We ran HSE on cubic Fr$_2$NaAmI$_6$ in Fm$\bar{3}$m and found that its calculated least direct gap is 1.80 eV.
We ran HSE on monoclinic Li$_6$Nd(BO$_3$)$_3$ in P2$_1$/c (remark: 4f levels left out) and found that its calculated least direct gap is 6.34 eV.
When tetragonal Fr$_3$AmF$_8$ in I4/mmm is calculated with r²SCAN, the calculated least direct gap is 0.94 eV and the calculated band gap with spin-orbit coupling is 0.86 eV.
We ran r2SCAN+U on monoclinic FrMnF$_4$·2H$_2$O in C2/c and found that its calculated least direct gap is 2.34 eV and its calculated band gap with spin-orbit coupling is 2.34 eV.
We ran HSE on tetragonal InSb$_3$O$_6$ in I$\bar{4}$2m and found that its calculated least direct gap is 3.31 eV.
When tetragonal Sn$_2$GeSi in I$\bar{4}$2d is calculated with r²SCAN, the calculated least direct gap is 0.31 eV.
When cubic BaCaAuBi in F$\bar{4}$3m is calculated with HSE, the calculated least direct gap is 1.03 eV, the calculated band gap with spin-orbit coupling is 0.46 eV and the calculated least direct gap with spin-orbit coupling is 0.67 eV.
When orthorhombic CoAlS$_3$ in Pnma is calculated with HSE, the calculated least direct gap is 2.44 eV.
When tetragonal BaPbCd$_2$F$_8$ in I$\bar{4}$m2 is calculated with HSE, the calculated least direct gap is 5.95 eV, the calculated band gap with spin-orbit coupling is 5.24 eV and the calculated least direct gap with spin-orbit coupling is 5.83 eV.
When orthorhombic CsRbPdCl$_4$ in Pmmm is calculated with r2SCAN+rVV10, the calculated least direct gap is 1.90 eV.
We ran HSE on triclinic Te$_2$O$_3$F$_2$ in P$\bar{1}$ and found that its calculated least direct gap is 4.81 eV, its calculated band gap with spin-orbit coupling is 4.59 eV and its calculated least direct gap with spin-orbit coupling is 4.73 eV.
We ran HSE on cubic Pa$_3$PuO$_8$ in Pm$\bar{3}$m and found that its calculated least direct gap is 0.27 eV.
When orthorhombic AlGeF$_5$ in Immm is calculated with HSE, the calculated least direct gap is 6.01 eV and the calculated band gap with spin-orbit coupling is 5.19 eV.